Computed values

[r²SCAN+U] Mg2FeMoO6 (P1): unit-cell volume (10 atoms) = 106.4 Å³, volume per atom = 10.64 Å³